Within a dielectric-dependent hybrid+SOC, the junction between La$_x$Y$_{1-x}$ScO$_3$ (x = 0.5) and KTaO$_3$, (001) orientation, at the in-plane lattice constant of KTaO$_3$ (remark: this method failed a lab check: barrier for electrons) is found to have an electron barrier from the first layer into the second of -2.585 eV.